Computed values

Formula  Space group  Method  Share of the density of states projected onto magnetic ions at the poorer gap edge in dynamical mean-field theory (0 if there is no gap or a wide band sets it) [%]  Site-averaged persistent magnetic moment μ_Fe in DMFT [μ_B]
Fe3B2  P4/mbm  r2SCAN+DMFT at 600 K with a fixed double counting  0.00  1.05